Simulation summary

According to r2SCAN+rVV10, harmonic, Cs₂HfSe₃ (No. 63) has a band-edge frequency ratio f_upper/f_lower of the first phononic bandgap calculated with r2SCAN (1 if no gap exists) of 1.23, a zero-point vibrational energy (ZPVE) from the r2SCAN meta-GGA of 19.3 meV per atom and a lattice vibrational entropy (r2SCAN, T = 298 K) of 290.4 J/(mol K).
According to r2SCAN+rVV10, KNiPS₄ (No. 136) has a lattice vibrational entropy at 50 K of 29.4 J/(mol K), a lattice vibrational entropy at 100 K of 74.9 J/(mol K), a lattice vibrational entropy at 200 K of 150.5 J/(mol K), a lattice vibrational entropy at 298 K of 207.2 J/(mol K), a lattice vibrational entropy at 600 K of 319.2 J/(mol K) and a lattice vibrational entropy at 1000 K of 406.0 J/(mol K).
According to DFT-r2SCAN, Ca₂Rh₃Si₅ (No. 15) has a distance to the convex hull of 7 meV per atom, an E_coh of 5.23 eV per atom, a density of states at the Fermi level of 0.28 per eV per atom, an unrenormalised electronic heat capacity coefficient of 6.5 mJ/(mol K²) and a mass density of 5.35 g/cm^3.
At the DFT-r2SCAN level, SrAl₄ (No. 139) shows a distance to the convex hull of 0.0 meV per atom, an E_coh of 3.49 eV per atom, a density of states at the Fermi level of 0.25 per eV per atom, an unrenormalised electronic heat capacity coefficient of 2.90 mJ/(mol K²) and a mass density of 2.92 g/cm^3. Experiment gives it a density of 2.948 g/cm³ (X-ray density).